Au2NbGa (space group P4/mmm); r²SCAN; plasma frequency: 6.33 eV; rms Fermi velocity: 7.77 ×10⁵ m/s; resistivity times mean free path: 10.0 ×10⁻¹⁶ Ω m²; lowest plasma frequency: 5.08 eV; highest plasma frequency: 6.87 eV; resistivity times mean free path along best axis: 8.49 ×10⁻¹⁶ Ω m²
rhombohedral Al6YLa (space group R3m, no. 160); r²SCAN; plasma frequency: 3.28 eV; rms Fermi velocity: 4.82 ×10⁵ m/s; resistivity times mean free path: 24.4 ×10⁻¹⁶ Ω m²; lowest plasma frequency: 2.99 eV; highest plasma frequency: 3.81 eV; resistivity times mean free path along best axis: 20.2 ×10⁻¹⁶ Ω m²
tetragonal NbTi2Sc (space group P4/mmm, no. 123); r²SCAN; plasma frequency: 3.20 eV; rms Fermi velocity: 2.23 ×10⁵ m/s; resistivity times mean free path: 11.6 ×10⁻¹⁶ Ω m²; lowest plasma frequency: 2.98 eV; highest plasma frequency: 3.30 eV; resistivity times mean free path along best axis: 10.5 ×10⁻¹⁶ Ω m²
Ca3Pd3Au (space group Cmcm); r²SCAN; plasma frequency: 3.44 eV; rms Fermi velocity: 5.35 ×10⁵ m/s; resistivity times mean free path: 23.4 ×10⁻¹⁶ Ω m²; lowest plasma frequency: 3.26 eV; highest plasma frequency: 3.67 eV; resistivity times mean free path along best axis: 20.4 ×10⁻¹⁶ Ω m²
NbRuPdPt (space group Pmmm); r²SCAN; plasma frequency: 4.66 eV; rms Fermi velocity: 4.17 ×10⁵ m/s; resistivity times mean free path: 10.8 ×10⁻¹⁶ Ω m²; lowest plasma frequency: 4.08 eV; highest plasma frequency: 5.64 eV; resistivity times mean free path along best axis: 6.80 ×10⁻¹⁶ Ω m²
orthorhombic PuCoBaSe3 (space group Cmcm, no. 63); r²SCAN+rVV10; plasma frequency: 0.28 eV; rms Fermi velocity: 2.00 ×10⁵ m/s; lowest plasma frequency: 0.13 eV; highest plasma frequency: 0.43 eV; resistivity times mean free path along best axis: 670 ×10⁻¹⁶ Ω m²; spin polarisation of current: 100 %
triclinic WTa4Ti2 (space group P-1, no. 2); r²SCAN; plasma frequency: 4.47 eV; rms Fermi velocity: 3.51 ×10⁵ m/s; resistivity times mean free path: 9.38 ×10⁻¹⁶ Ω m²; lowest plasma frequency: 4.23 eV; highest plasma frequency: 4.67 eV; resistivity times mean free path along best axis: 8.46 ×10⁻¹⁶ Ω m²
hexagonal TiNi2Ge (space group P6_3/mmc, no. 194); r²SCAN; plasma frequency: 3.17 eV; rms Fermi velocity: 2.38 ×10⁵ m/s; resistivity times mean free path: 14.5 ×10⁻¹⁶ Ω m²; lowest plasma frequency: 2.09 eV; highest plasma frequency: 3.60 eV; resistivity times mean free path along best axis: 12.4 ×10⁻¹⁶ Ω m²
Sr3La3ScSe8 (space group R-3m); r²SCAN+rVV10; plasma frequency: 2.72 eV; rms Fermi velocity: 5.12 ×10⁵ m/s; resistivity times mean free path: 34.5 ×10⁻¹⁶ Ω m²; lowest plasma frequency: 2.63 eV; highest plasma frequency: 2.76 eV; resistivity times mean free path along best axis: 34.0 ×10⁻¹⁶ Ω m²
orthorhombic Co2Ta3Ti (space group Fmm2, no. 42); r²SCAN; plasma frequency: 2.71 eV; rms Fermi velocity: 2.31 ×10⁵ m/s; resistivity times mean free path: 16.9 ×10⁻¹⁶ Ω m²; lowest plasma frequency: 2.62 eV; highest plasma frequency: 2.78 eV; resistivity times mean free path along best axis: 16.0 ×10⁻¹⁶ Ω m²
HfZrS (space group C2/m); r²SCAN; plasma frequency: 3.14 eV; rms Fermi velocity: 5.32 ×10⁵ m/s; resistivity times mean free path: 28.9 ×10⁻¹⁶ Ω m²; lowest plasma frequency: 2.65 eV; highest plasma frequency: 3.93 eV; resistivity times mean free path along best axis: 20.7 ×10⁻¹⁶ Ω m²
Co13Ga9 (space group C2/m); r²SCAN; plasma frequency: 3.29 eV; rms Fermi velocity: 2.94 ×10⁵ m/s; resistivity times mean free path: 19.3 ×10⁻¹⁶ Ω m²; lowest plasma frequency: 3.02 eV; highest plasma frequency: 3.62 eV; resistivity times mean free path along best axis: 17.1 ×10⁻¹⁶ Ω m²
triclinic Bi2SnIn7 (space group P-1, no. 2); r²SCAN+rVV10; plasma frequency: 6.49 eV; rms Fermi velocity: 9.97 ×10⁵ m/s; resistivity times mean free path: 12.5 ×10⁻¹⁶ Ω m²; lowest plasma frequency: 5.77 eV; highest plasma frequency: 7.06 eV; resistivity times mean free path along best axis: 10.7 ×10⁻¹⁶ Ω m²
hexagonal ZnSc6As2 (space group P-62m, no. 189); r²SCAN; plasma frequency: 1.86 eV; rms Fermi velocity: 2.51 ×10⁵ m/s; resistivity times mean free path: 38.7 ×10⁻¹⁶ Ω m²; lowest plasma frequency: 1.52 eV; highest plasma frequency: 2.39 eV; resistivity times mean free path along best axis: 24.3 ×10⁻¹⁶ Ω m²
Au3Sn2 (space group P-3m1); r²SCAN; plasma frequency: 6.78 eV; rms Fermi velocity: 11.1 ×10⁵ m/s; resistivity times mean free path: 12.2 ×10⁻¹⁶ Ω m²; lowest plasma frequency: 6.66 eV; highest plasma frequency: 7.00 eV; resistivity times mean free path along best axis: 11.8 ×10⁻¹⁶ Ω m²
monoclinic AlMo8V2 (space group C2/m, no. 12); r²SCAN; plasma frequency: 3.24 eV; rms Fermi velocity: 2.96 ×10⁵ m/s; resistivity times mean free path: 15.3 ×10⁻¹⁶ Ω m²; lowest plasma frequency: 3.04 eV; highest plasma frequency: 3.48 eV; resistivity times mean free path along best axis: 13.2 ×10⁻¹⁶ Ω m²